Simulation summary

Within r²SCAN, RaV2O6 (space group C222) is found to have a vanadium 3d occupation number per atom of 2.9, a normalized first moment of the occupied V 3d projected density of states about the VBM of -2.95 eV, an oxygen 2p occupation number per atom of 4.8 and a normalized first moment of the occupied O 2p projected density of states about the VBM of -1.93 eV. Within r²SCAN, Sr$_2$Cu$_2$S$_3$ (space group No. 12) is found to have a copper 3d occupation number per atom of 9.8, a normalized first moment of the occupied Cu 3d projected density of states about the VBM of -1.90 eV, a sulfur 3p occupation number per atom of 5.3 and a normalized first moment of the occupied S 3p projected density of states about the VBM of -3.34 eV. Co4PtAl5 (space group P4/mmm) was studied in r²SCAN, where its cobalt 3d occupation number per atom equals 8.1, its centre of gravity of the occupied Co 3d states with respect to the Fermi energy equals -2.05 eV, its platinum 5d occupation number per atom equals 9.0, its centre of gravity of the occupied Pt 5d states with respect to the Fermi energy equals -4.79 eV, its aluminum 3p occupation number per atom equals 2.3 and its centre of gravity of the occupied Al 3p states with respect to the Fermi energy equals -4.60 eV. Within r2SCAN+rVV10, Ba$_4$AlAs$_4$ (space group No. 137) is found to have a barium 5p occupation number per atom of 6.0, a centre of gravity of the occupied Ba 5p states with respect to the Fermi energy of -12.93 eV, an aluminum 3p occupation number per atom of 2.0, an arsenic 4s occupation number per atom of 1.7, a centre of gravity of the occupied As 4s states with respect to the Fermi energy of -9.33 eV and an arsenic 4p occupation number per atom of 4.6. RbTl$_2$TiBr$_6$ (space group No. 2) was studied in r2SCAN+U+rVV10, where its rubidium 4p occupation number per atom equals 6.0, its normalized first moment of the occupied Rb 4p projected density of states about the VBM equals -10.36 eV, its thallium 6s occupation number per atom equals 2.0, its normalized first moment of the occupied Tl 6s projected density of states about the VBM equals -4.27 eV, its thallium 6p occupation number per atom equals 0.8 and its titanium 3d occupation number per atom equals 2.4. ZrTiCSe (space group No. 186) was studied in r²SCAN, where its zirconium 4d occupation number per atom equals 3.0, its centre of gravity of the occupied Zr 4d states with respect to the Fermi energy equals -3.48 eV, its titanium 3d occupation number per atom equals 2.8, its centre of gravity of the occupied Ti 3d states with respect to the Fermi energy equals -2.87 eV, its carbon 2p occupation number per atom equals 3.4 and its centre of gravity of the occupied C 2p states with respect to the Fermi energy equals -3.48 eV. Cs$_4$K$_3$NaBr$_8$ (space group No. 166) was studied in r2SCAN+rVV10, where its cesium 5p occupation number per atom equals 6.0, its normalized first moment of the occupied Cs 5p projected density of states about the VBM equals -6.44 eV, its potassium 3p occupation number per atom equals 6.0, its normalized first moment of the occupied K 3p projected density of states about the VBM equals -11.40 eV, its bromine 4p occupation number per atom equals 5.8 and its normalized first moment of the occupied Br 4p projected density of states about the VBM equals -0.45 eV. C12H10Br2 (space group C2/c) was studied in r2SCAN+rVV10, where its carbon 2p occupation number per atom equals 3.1, its hydrogen 1s occupation number per atom equals 0.7, its normalized first moment of the occupied H 1s projected density of states about the VBM equals -5.30 eV, its bromine 4p occupation number per atom equals 5.1 and its normalized first moment of the occupied Br 4p projected density of states about the VBM equals -2.68 eV. Ag$_3$Pd$_3$IrO$_8$ (space group No. 12) was studied in r²SCAN, where its silver 4d occupation number per atom equals 9.8, its centre of gravity of the occupied Ag 4d states with respect to the Fermi energy equals -2.97 eV, its palladium 4d occupation number per atom equals 8.3, its centre of gravity of the occupied Pd 4d states with respect to the Fermi energy equals -3.06 eV, its iridium 5d occupation number per atom equals 6.5 and its centre of gravity of the occupied Ir 5d states with respect to the Fermi energy equals -4.01 eV. Y$_2$Pd$_9$Sb$_3$ (space group No. 15) was studied in r²SCAN, where its yttrium 4d occupation number per atom equals 1.9, its centre of gravity of the occupied Y 4d states with respect to the Fermi energy equals -2.87 eV, its palladium 4d occupation number per atom equals 9.4, its centre of gravity of the occupied Pd 4d states with respect to the Fermi energy equals -3.17 eV, its antimony 5s occupation number per atom equals 1.5 and its centre of gravity of the occupied Sb 5s states with respect to the Fermi energy equals -10.61 eV. Sr$_5$CaZn$_6$ (space group No. 65) was studied in r²SCAN, where its zinc 3d occupation number per atom equals 10 and its centre of gravity of the occupied Zn 3d states with respect to the Fermi energy equals -7.18 eV. YHfCo$_2$Zn (space group No. 44) was studied in r²SCAN, where its zinc 3d occupation number per atom equals 9.9 and its centre of gravity of the occupied Zn 3d states with respect to the Fermi energy equals -7.32 eV. Within r²SCAN, MgPt$_7$Sb$_2$ (space group No. 139) is found to have a platinum 5d occupation number per atom of 9.1, a centre of gravity of the occupied Pt 5d states with respect to the Fermi energy of -3.27 eV, an antimony 5s occupation number per atom of 1.6, a centre of gravity of the occupied Sb 5s states with respect to the Fermi energy of -10.44 eV, an antimony 5p occupation number per atom of 3.2 and a centre of gravity of the occupied Sb 5p states with respect to the Fermi energy of -4.79 eV. Within r2SCAN+rVV10, Rb3NdTb2S6 (space group C2/m) is found to have a rubidium 4p occupation number per atom of 6.0, a normalized first moment of the occupied Rb 4p projected density of states about the VBM of -10.05 eV, a neodymium 5d occupation number per atom of 1.8, a terbium 5d occupation number per atom of 1.8, a sulfur 3p occupation number per atom of 4.9 and a normalized first moment of the occupied S 3p projected density of states about the VBM of -1.33 eV. LaRh4Ge6 (space group I-42m) was studied in r²SCAN, where its germanium 4s occupation number per atom equals 1.4, its centre of gravity of the occupied Ge 4s states with respect to the Fermi energy equals -9.16 eV, its germanium 4p occupation number per atom equals 2.5 and its centre of gravity of the occupied Ge 4p states with respect to the Fermi energy equals -3.72 eV. C$_{14}$H$_{13}$CuN$_3$OS (space group No. 2) was studied in r2SCAN+rVV10, where its nitrogen 2p occupation number per atom equals 3.8, its normalized first moment of the occupied N 2p projected density of states about the VBM equals -5.27 eV, its hydrogen 1s occupation number per atom equals 0.7, its normalized first moment of the occupied H 1s projected density of states about the VBM equals -6.37 eV, its copper 3d occupation number per atom equals 9.3 and its normalized first moment of the occupied Cu 3d projected density of states about the VBM equals -2.63 eV.